cubic sodium niobate by PBEsol => cell volume 61.27 Å³, number of formula units Z 1
La3Ir4Si4 (Immm) by PBE => volume of the conventional unit cell (22 atoms) 434.5 Å³